First-principles data

Compound; Symmetry; Functional; Result
MoNbBr6Cl4; P1; r2SCAN+U+rVV10; "nearest-neighbour bond length d(Mo–Cl) 2.27 Å; nearest-neighbour bond length d(Nb–Cl) 2.31 Å; nearest-neighbour bond length d(Nb–Br) 2.41 Å; nearest-neighbour bond length d(Mo–Br) 2.43 Å"
Co3P4O14; P21/c; r2SCAN+U; C46 -11.5 GPa